First-principles data

1. orthorhombic SnCdAg2S4 (Pmn2_1): r²SCAN band edge's slope at 300 K (valence edge at a fixed lattice) -0.01 meV/K, band edge's zero point shift (valence edge at a fixed lattice) 35 meV, band edge's shift at 300 K (valence edge at a fixed lattice) 20 meV
2. amorphous iron-cobalt-tantalum alloy (51 at.% Fe, 35 at.% Co and 14 at.% Ta): r²SCAN (remark: a learned potential made the glass; some cells are partly ordered) density 9.94 g/cm³